PBEsol gives B1 lead sulfide a volume of the conventional unit cell of 204.9 Å³ and a number of atoms in the cell of 8.

r2SCAN gives Y3Pt2 (space group R-3) a unit cell volume (hexagonal axes) of 1095 Å³ and a number of atoms in the cell of 45.

HSE06 gives PdNi7 (space group P-6m2) (remark: doubtful: the cell isn't fully relaxed) a cell volume V (Z = 1) of 98.96 Å³.

r2SCAN gives Zr3BeB5 (space group P2/m) a volume of the unit cell of 193.1 Å³, a number of formula units Z of 2 and a volume per atom of 10.73 Å³.